Calculated properties

formula & space group & method & remark & E_f [eV per atom] \\
\hline
ordered La₂Y₂Sn₁.₅Ge₀.₅O & Amm2 & DFT (PBEsol) & - & -1.47 \\
C₁₀H₈Br₂Cl₂Sb₂Pt & P1̄ & DFT (r2SCAN) & doubtful: it includes the strain energy of another functional's geometry & 0.02 \\
Ru₃Ba₂O₁₀ & C2/m & DFT (r2SCAN) & - & -1.66 \\
ordered Ba₃Sb₁.₅As₀.₅ & P2₁/c & r²SCAN+rVV10 & - & -1.25 \\
Ta₄BaNa₃O₁₂ & Im3̄ & DFT (r2SCAN) & - & -2.96 \\
ordered Mg₀.₄Zn₀.₆S₀.₂Te₀.₈ & R3m & PET-MAD-S 1.6 (machine-learned potential) & - & -0.80 \\
CsCuCl2F & Fmmm & r²SCAN+rVV10 & - & -1.74 \\
WNi₂O₅ & P1̄ & r²SCAN+U & - & -1.64 \\
TlZr₂N MAX phase & - & DFT (r2SCAN) & - & -1.14 \\
AuAgNa₂Te₂ & Ama2 & r²SCAN+SOC & doubtful: it includes the strain energy of another functional's geometry & -0.60 \\
MoZr₂C & P6̄m2 & DFT (PBEsol) & - & -0.25 \\
W₂NbCsSe₆ & P6̄2m & r²SCAN+rVV10 & - & -0.91 \\